## hexagonal RbHgCO3F (P-6m2)
PBEsol results
unit cell volume (Z = 1): 106.7 Å³